First-principles data

HSE06 gives Mo on the Hf site in a-O-La-Hf (18.2 at.% La and 18.2 at.% Hf, balance O) (⟨…⟩ over sites) (remark: this method missed its lab check; a learned potential made the glass) an ε_vert(+2→+1) − E_VBM of 3.39 eV, a vertical defect level below Ec, charge state +2 to +1 of 1.95 eV, an ε_vert(+1→+2) − E_VBM of 1.22 eV, a vertical defect level below Ec, charge state +1 to +2 of 4.11 eV, an ε_vert(+1→0) − E_VBM of 4.25 eV and a vertical defect level below Ec, charge state +1 to 0 of 1.08 eV.

r2SCAN gives Hf on the Al site adjacent to Be on the Al site in wurtzite aluminium nitride a charge-state transition level (+1/0) referenced to the VBM of -0.03 eV and a charge-state transition level (0/-1) referenced to the VBM of 4.78 eV.

HSE06 + SOC predicts that n-type conduction in α-trilithium hexahydroaluminate has a Seebeck coefficient at 300 K and a carrier concentration of 1e+18 cm⁻³ of -660 μV K⁻¹, a Seebeck coefficient at 300 K and a carrier concentration of 1e+19 cm⁻³ of -463 μV K⁻¹, a Seebeck coefficient at 300 K and a carrier concentration of 1e+20 cm⁻³ of -270 μV K⁻¹ and a Seebeck coefficient at 300 K and a carrier concentration of 1e+21 cm⁻³ of -99 μV K⁻¹.

r2SCAN predicts that Na6HgCl8 [Fm-3m] has an EFG tensor eigenvalue Vzz for Na of 0.088 ×10²¹ V/m², an EFG asymmetry parameter η at the Na site of 0.21, a magnitude of CQ(Na) of 0.222 MHz, a frequency of the uppermost Na NQR line of 0.112 MHz and an EFG tensor eigenvalue Vzz for Hg of 0.00 ×10²¹ V/m².

PBEsol predicts that Gd6CoTe2 [P-62m] has an E_f of -0.7 eV per atom.

r2SCAN predicts that Sc3Zn [Immm] has a compression modulus of 65 GPa.

r2SCAN gives Ba3SrRu2O9 [C2/c] (at 300 K) an ω at 50% κph accumulation of 59 cm^-1 and an ω at 90% κph accumulation of 470 cm^-1.

r²SCAN shifted to the HSE06 gap predicts that Cs3Ba2NpO6 [C2/m] has a n∞ of 1.88, a clamped-ion dielectric permittivity ε(∞) of 3.54, an optical constant n at 589 nm of 1.92, a long-wavelength birefringence of 0.039, an optical anisotropy Δn (589 nm) of 0.041 and a photon energy at which the direct absorption coefficient reaches 1 μm⁻¹ of 2.75 eV.

r2SCAN gives HfTaO3N [P21] a compression modulus of 241 GPa.

r2SCAN predicts that Ag2Au3 [C2/m] has an Ag 4d PDOS per atom integrated over occupied states of 9.9, an EF-referenced center of mass of the occupied Ag 4d partial DOS of -4.64 eV, an Au 5d PDOS per atom integrated over occupied states of 9.8 and an EF-referenced center of mass of the occupied Au 5d partial DOS of -4.30 eV.

HSE06 gives Ba5RhBr5 [C2/m] a maximum absolute local magnetic moment on Rh (atomic-sphere integration) of 0.26 Bohr magnetons.

r²SCAN with HSE06 band edges gives largely disordered HfRu on amorphous HfSiO4 with 4.5 O/nm² between them (remark: a learned potential made the glass; doubtful) a hole injection barrier of 4.512 eV.

HSE06 predicts that a Ga antisite on the N site in zinc blende gallium mononitride (remark: further charges may be stable) has a charge-state transition level (+2/+1) referenced to the VBM of 1.39 eV, a charge-state transition level (+2/+1) under the CBM of 1.61 eV, a charge-state transition level (+1/0) referenced to the VBM of 2.14 eV and a charge-state transition level (+1/0) under the CBM of 0.87 eV.

r2SCAN gives Y5PS5 [C2/m] (remark: metallic, and in good metals electrons carry most of the heat) a bulk-to-shear modulus ratio of 1.57, a speed of sound (longitudinal) of 5.98 km s⁻¹, a sound velocity vT (shear mode) of 3.51 km s⁻¹, a mean sound speed of 3.89 km s⁻¹, a Debye temperature (ΘD) of 405 K and a lower limit of lattice thermal conductivity of 0.89 W/mK.

r2SCAN gives Pd6InBi [P4/mmm] (remark: metallic, and in good metals electrons carry most of the heat) a bulk-to-shear modulus ratio of 2.84, a speed of sound (longitudinal) of 4.32 km s⁻¹, a sound velocity vT (shear mode) of 2.11 km s⁻¹, a mean sound speed of 2.37 km s⁻¹, a Debye temperature (ΘD) of 277 K and a lower limit of lattice thermal conductivity of 0.73 W/mK.

r²SCAN+rVV10 gives Ba5Bi3F [I4/mcm] an energy above hull (E_hull) of 0.0 meV atom⁻¹, an energy of cohesion of 3.90 eV per atom, a mass per unit volume of 6.27 g/cm^3 and a formation energy per atom including spin-orbit coupling of -1.702 eV per atom.